Simulation summary

With r²SCAN+rVV10, we obtain for Hf2CBrCl [P3m1, No. 156] a volume of 18.6 Å³/atom.